Simulation summary

r2SCAN, quasi-harmonic to first order, at constant pressure, with the electrons' part, if any run on praseodymium zirconate (Pr2Zr2O7) (Fd-3m) finished: heat capacity at constant pressure at room temperature (r2SCAN) = 227 J/(mol K)
r2SCAN+rVV10 run on amorphous Ge40Te37Se23 (remark: a learned potential made the glass) finished: vibrational entropy (300 K) = 5.29 k_B per atom, zero point energy EZP = 23.0 meV/atom
r2SCAN+rVV10 run on C10H12FeN6O2PdS4 (P-1) finished: S_vib at 50 K = 79 J/(mol K), S_vib at 100 K = 205 J/(mol K), S_vib at 200 K = 418 J/(mol K), S_vib at 298 K = 580 J/(mol K), S_vib at 600 K = 954 J/(mol K), S_vib at 1000 K = 1300 J/(mol K)
r2SCAN+rVV10 run on amorphous Si87Al13 oxide (remark: a learned potential made the glass; the cells have voids) finished: vibrational entropy (300 K) = 1.67 k_B per atom, zero point energy EZP = 103 meV/atom
DFT-r2SCAN run on Ca2MgNi4Sb3 (P-4m2) finished: E_hull = 52 meV/atom, cohesive energy per atom = 3.75 eV atom⁻¹, density of states at the Fermi level = 0.51 per eV per atom, unenhanced Sommerfeld coefficient γ = 12.0 mJ/(mol K²), ρ_calc = 6.12 g/cm3, formation energy per atom including spin-orbit coupling = -0.532 eV atom⁻¹
DFT-r2SCAN run on Ga1 Mg1 N1 Sc2 (P4/mmm) finished: E_hull = 78 meV/atom, cohesive energy per atom = 4.56 eV atom⁻¹, density of states at the Fermi level = 0.08 per eV per atom, unenhanced Sommerfeld coefficient γ = 0.90 mJ/(mol K²), ρ_calc = 4.07 g/cm3
DFT-r2SCAN run on Ni2 Pd6 W1 (C2/m) finished: E_hull = 94 meV/atom, cohesive energy per atom = 4.65 eV atom⁻¹, density of states at the Fermi level = 0.88 per eV per atom, unenhanced Sommerfeld coefficient γ = 18.72 mJ/(mol K²), ρ_calc = 12.35 g/cm3, formation energy per atom including spin-orbit coupling = 0.008 eV atom⁻¹
DFT-r2SCAN run on Al1 In2 Mg1 (I-4m2) finished: E_hull = 111 meV/atom, cohesive energy per atom = 2.49 eV atom⁻¹, density of states at the Fermi level = 0.38 per eV per atom, unenhanced Sommerfeld coefficient γ = 3.60 mJ/(mol K²), ρ_calc = 5.32 g/cm3
PBEsol+DMFT run on Co3 Cr1 V4 (P4/mmm), (001) plane strained biaxially by +2% finished: electronic specific heat coefficient Cel/T = 67.184 mJ/(mol K²)
PBEsol+DMFT run on Ag1 Ge1 Ti6 (P-6m2) finished: electronic specific heat coefficient Cel/T = 26.688 mJ/(mol K²)
DFT-PBEsol run on Ge1 Hg1 Mg2 (Fm-3m) finished: lowest zone-centre optic mode frequency (negative when imaginary) = 73.73 1/cm, directionally averaged linear coefficient of thermal expansion (CTE) at room temperature = 21.42 ×10⁻⁶ K⁻¹, overall Grueneisen parameter (T = 300 K) = 1.867, heat capacity Cp at room temperature = 99.52 J/(mol K), entropy S at T = 298.15 K = 170.72 J/(mol K)
DFT-r2SCAN run on Y2Rh2Ir3B4 (Fmmm) finished: E_hull = 0.0 meV/atom, cohesive energy per atom = 6.78 eV atom⁻¹, density of states at the Fermi level = 0.32 per eV per atom, unenhanced Sommerfeld coefficient γ = 8.2 mJ/(mol K²), ρ_calc = 11.08 g/cm3, formation energy per atom including spin-orbit coupling = -0.839 eV atom⁻¹
r2SCAN+rVV10, harmonic run on NaBiSe2 (R-3m) finished: ω_upper/ω_lower of the lowest phonon gap (r2SCAN, 1 if none) = 1, zero-point energy (ZPE) calculated with r2SCAN = 20.9 meV/atom, phonon entropy at 298 K calculated with r2SCAN = 171.2 J/(mol K)
DFT-r2SCAN run on NaCl-type baria (BaO) finished: S_vib at 50 K = 9.6 J/(mol K), S_vib at 100 K = 27.2 J/(mol K), S_vib at 200 K = 54.4 J/(mol K), S_vib at 298 K = 72.6 J/(mol K), S_vib at 600 K = 106.4 J/(mol K), S_vib at 1000 K = 131.6 J/(mol K) [measured: standard entropy 70.4 J/(mol K) (298 K)]
DFT-r2SCAN run on potassium orthogermanate (K4GeO4) (P-1) finished: CV,m at 50 K = 54.9 J/(mol K), CV,m at 100 K = 114.3 J/(mol K), CV,m at 200 K = 167.4 J/(mol K), CV,m at 298 K = 190.8 J/(mol K), CV,m at 600 K = 214.2 J/(mol K), CV,m at 1000 K = 220.5 J/(mol K)
r2SCAN+rVV10 run on Zn2InBi2 (I4/mmm) finished: E_hull = 117 meV/atom, cohesive energy per atom = 2.12 eV atom⁻¹, density of states at the Fermi level = 0.34 per eV per atom, unenhanced Sommerfeld coefficient γ = 3.95 mJ/(mol K²), ρ_calc = 8.53 g/cm3, formation energy per atom including spin-orbit coupling = 0.106 eV atom⁻¹
r2SCAN+rVV10 run on Ba2 Bi5 Pt1 (I4mm) finished: E_hull = 129 meV/atom, cohesive energy per atom = 3.48 eV atom⁻¹, density of states at the Fermi level = 0.38 per eV per atom, unenhanced Sommerfeld coefficient γ = 7.12 mJ/(mol K²), ρ_calc = 9.19 g/cm3, formation energy per atom including spin-orbit coupling = -0.562 eV atom⁻¹
r2SCAN+DMFT at 600 K with a fixed double counting run on Ni1 P1 Ta1 (Pnma) finished: proportion of states on the magnetic ions at the poorer edge of the DMFT band gap, defined as 0 if the gap is absent or set by a broad band = 0.00 %, electronic heat capacity coefficient by DMFT = 0.654 mJ/(mol K²)
r2SCAN+rVV10 run on As1 Ca1 Sb1 (Cmcm) finished: E_hull = 60 meV/atom, cohesive energy per atom = 3.49 eV atom⁻¹, density of states at the Fermi level = 0.32 per eV per atom, unenhanced Sommerfeld coefficient γ = 2.25 mJ/(mol K²), ρ_calc = 5.14 g/cm3, formation energy per atom including spin-orbit coupling = -0.803 eV atom⁻¹
PBEsol+DMFT run on Rh8CoNi (P2/m) finished: electronic specific heat coefficient Cel/T = 70.68 mJ/(mol K²)
PET-MAD, harmonic, on a structure that the potential relaxed and DFT didn't run on Sr2ZnO2(SeO4) (P21) finished: ω_upper/ω_lower of the lowest phonon gap (MLIP, 1 if none) = 1.17, ZPE (MLIP) = 61.5 meV/atom, vibrational contribution to the entropy at T = 298 K (ML potential) = 243 J/(mol K)
r2SCAN+rVV10 run on ordered Ba0.5Ca0.5IrSi (P4mm) finished: E_hull = 30 meV/atom, cohesive energy per atom = 5.69 eV atom⁻¹, density of states at the Fermi level = 0.46 per eV per atom, unenhanced Sommerfeld coefficient γ = 3.27 mJ/(mol K²), ρ_calc = 7.28 g/cm3, formation energy per atom including spin-orbit coupling = -0.798 eV atom⁻¹
r2SCAN+rVV10, harmonic run on As2 Ba1 Ge1 (I-42d) finished: ω_upper/ω_lower of the lowest phonon gap (r2SCAN, 1 if none) = 1.06, zero-point energy (ZPE) calculated with r2SCAN = 25.2 meV/atom, phonon entropy at 298 K calculated with r2SCAN = 163.2 J/(mol K)
DFT-r2SCAN run on stoichiometric Cu7In3 finished: relative volume of formation = -9.40 %, enthalpy of formation from the elements = -36.6 kJ/mol, E(compound) − E(competing phases) = -15 kJ/mol
PBEsol+DMFT run on Ni1 P1 W1 (P-62m) finished: electronic specific heat coefficient Cel/T = 6.843 mJ/(mol K²)
PBEsol+DMFT run on N3 Ti2 Zr2(001) surface (C2/m), 5.1-Å-thick slab finished: electronic specific heat coefficient Cel/T = 17.983 mJ/(mol K²)
DFT-r2SCAN run on Al1 Pt1 Ti1 (P-62c) finished: E_hull = 0.0 meV/atom, cohesive energy per atom = 5.65 eV atom⁻¹, density of states at the Fermi level = 0.43 per eV per atom, unenhanced Sommerfeld coefficient γ = 3.03 mJ/(mol K²), ρ_calc = 9.43 g/cm3, formation energy per atom including spin-orbit coupling = -0.995 eV atom⁻¹
PBEsol+DMFT run on Hf4 S8 Te2 V1 (P3m1) finished: electronic specific heat coefficient Cel/T = 56.69 mJ/(mol K²)
DFT-r2SCAN run on C1 Ga1 Hf2 (P63/mmc) finished: E_hull = 20 meV/atom, cohesive energy per atom = 6.64 eV atom⁻¹, density of states at the Fermi level = 0.25 per eV per atom, unenhanced Sommerfeld coefficient γ = 2.36 mJ/(mol K²), ρ_calc = 11.24 g/cm3, formation energy per atom including spin-orbit coupling = -0.848 eV atom⁻¹
r2SCAN+rVV10 run on As2 Ba1 Pt1 (P2/m) finished: E_hull = 22 meV/atom, cohesive energy per atom = 4.59 eV atom⁻¹, density of states at the Fermi level = 0.11 per eV per atom, unenhanced Sommerfeld coefficient γ = 1.04 mJ/(mol K²), ρ_calc = 8.01 g/cm3, formation energy per atom including spin-orbit coupling = -0.956 eV atom⁻¹
r2SCAN+rVV10 run on HfNbS4 (C2/m) finished: E_hull = 65 meV/atom, cohesive energy per atom = 5.75 eV atom⁻¹, density of states at the Fermi level = 0.39 per eV per atom, unenhanced Sommerfeld coefficient γ = 5.58 mJ/(mol K²), ρ_calc = 5.32 g/cm3, formation energy per atom including spin-orbit coupling = -1.450 eV atom⁻¹
DFT-r2SCAN run on B4 In1 Sc3 (Pmmm) finished: E_hull = 80 meV/atom, cohesive energy per atom = 5.64 eV atom⁻¹, density of states at the Fermi level = 0.36 per eV per atom, unenhanced Sommerfeld coefficient γ = 6.88 mJ/(mol K²), ρ_calc = 4.72 g/cm3